Simulation summary

We ran r2SCAN+U+rVV10 on monoclinic FePdCl₆ in C2 and found that its unit cell volume (Z = 2) is 447.0 Å³ and its volume per atom is 27.94 Å³.
We ran PBE on zinc-blende GaP in F-43m and found that its unit cell volume (Z = 4) is 167.2 Å³.
When Mg2YGa4 in C2/c is calculated with PET-OMat-S (machine-learned potential), the unit cell volume (28 atoms) is 564.2 Å³ and the volume per atom is 20.15 Å³.
We ran BEEF-vdW on rhombohedral SrZnC₂O₆ in R3̄ and found that its unit cell volume (hexagonal axes) is 366.7 Å³, its number of atoms in the cell is 30 and its volume per atom is 12.22 Å³.
When L21 YAu₂In is calculated with MACE-MPA-0 (machine-learned potential), the unit cell volume (16 atoms) is 346.1 Å³.
When trigonal NaScS₂ in P3̄m1 is calculated with LDA, the unit cell volume (4 atoms) is 76.61 Å³.
When monoclinic YNi₂F₇ in P2₁/c is calculated with r2SCAN+U, the unit cell volume (Z = 8) is 932.0 Å³ and the volume per atom is 11.65 Å³.
We ran Hartree-Fock+SOC on Mg2SnO4 in C2/m and found that its unit cell volume (Z = 2) is 172.6 Å³.